Computed values

tetragonal FN2Ti2 in I4/mmm was studied in r2SCAN meta-GGA, where its interband ε2 (3 eV) equals 2.6 and its interband ε2 (5 eV) equals 7.7.